β-Co2As2O7 (C2/m); hybrid DFT (HSE06) (remark: other calculations of this phase find no net moment); total spin moment: 6.00 μB/formula unit
Be4NaO2NF2 (R-3m, rhombohedral); r2SCAN+rVV10; total spin moment: 0.00 μB/formula unit
Pt3YH (P63/mmc, hexagonal); DFT (PBEsol); magnetic moment per formula unit: 0.00 μB
In3Ho (Pm-3m, cubic); PBEsol+SOC (remark: other calculations of this phase find no net moment); net moment per formula unit: 3.42 μB
Zn5Te4S (I-4, tetragonal); r2SCAN+rVV10; net moment: 0.00 μB/formula unit
LuNaTe2 (R-3m, rhombohedral); r2SCAN+rVV10; total magnetic moment per formula unit: 0.00 μB
AgNi (Pmma, orthorhombic); DFT (PBEsol); total magnetic moment per formula unit: 0.27 μB
MgZn2P2 (P-3m1); r2SCAN+rVV10; net magnetic moment: 0.00 μB/formula unit
ThZnN2 (R-3m, rhombohedral); DFT (r2SCAN); net magnetic moment: 0.00 μB/formula unit
Zn3MgSe4 (I-42m, tetragonal); HSEsol; total magnetic moment per formula unit: 0.00 μB
Hf3YN3 (R-3m, rhombohedral); DFT (r2SCAN); net magnetic moment: 0.00 μB per formula unit
MoHfWO6 (P1, triclinic); optPBE-vdW (remark: not the ground state); total spin moment: 2.00 μB/formula unit
CuAgCaCl4 (P4122, tetragonal); DFT (r2SCAN); total magnetic moment per formula unit: 0.00 μB
MnCo8Pt2Pd (Amm2); hybrid DFT (HSE06) (remark: another spin order may be lower); net magnetisation per formula unit: 21.40 μ_B
La3RhSn2 (Pnma); r2SCAN+rVV10; magnetic moment per formula unit: 0.00 μB
K4H2S (R-3m, rhombohedral); r2SCAN+rVV10; magnetic moment: 0.00 μB/formula unit
ζ-Nb2O5; rev-vdW-DF2; net magnetic moment: 0.00 μB/formula unit
Nb2TaIn2S6 (R32, rhombohedral); r2SCAN+rVV10; total spin moment: 0.00 μB per formula unit
RuMgLaBaO6 (Pc, monoclinic); DFT (r2SCAN); total magnetization: 0.00 μB per formula unit
HgTh3C (Pm-3m, cubic); DFT (r2SCAN); net moment: 0.00 μB/formula unit
Al4Ga4Fe7 (P-43m, cubic); DFT (PBEsol); magnetic moment: 3.85 μB/formula unit
SrCa3O4 (Pm-3m); DFT (r2SCAN); magnetic moment: 0.00 μB per formula unit
Ni4Pt5Co4 (I4/m, tetragonal); DFT (r2SCAN); total magnetic moment: 12.91 μB per formula unit
Mg2HgSe3 (Cc); DFT (r2SCAN); net magnetic moment: 0.00 μB/formula unit